First-principles data

Task: estimate the r2SCAN+U result for monoclinic Cs₃VF₆ (P2₁/c, no. 14).
Answer: energy above the convex hull 0.0 meV atom⁻¹ and ρ_calc 4.42 g/cm^3